compound	symmetry	functional	result
CH4NaO7P2Sm	P21/c	r2SCAN+rVV10	5d-projected electron count per Sm site in the occupied bands 1.2; VBM-referenced center of mass of the occupied Sm 5d partial DOS -3.28 eV; 1s-projected electron count per H site in the occupied bands 0.5; VBM-referenced center of mass of the occupied H 1s partial DOS -5.53 eV; 2p-projected electron count per C site in the occupied bands 3.6; VBM-referenced center of mass of the occupied C 2p partial DOS -4.01 eV
tetragonal InSeSn	I4/mmm	r2SCAN+rVV10	5s-projected electron count per In site in the occupied bands 1.3; occupied In 5s band center relative to the Fermi level -4.85 eV; 5p-projected electron count per In site in the occupied bands 1.4; 5s-projected electron count per Sn site in the occupied bands 1.5; occupied Sn 5s band center relative to the Fermi level -7.13 eV; 5p-projected electron count per Sn site in the occupied bands 2.4
orthorhombic GaHf2NZr	Cmcm	r²SCAN	5d-projected electron count per Hf site in the occupied bands 2.8; occupied Hf 5d band center relative to the Fermi level -2.31 eV; 4d-projected electron count per Zr site in the occupied bands 2.8; occupied Zr 4d band center relative to the Fermi level -2.23 eV; 4s-projected electron count per Ga site in the occupied bands 1.1; occupied Ga 4s band center relative to the Fermi level -6.88 eV
monoclinic CaRuSr	C2/m	r2SCAN+rVV10	4d-projected electron count per Ru site in the occupied bands 7.7; occupied Ru 4d band center relative to the Fermi level -2.17 eV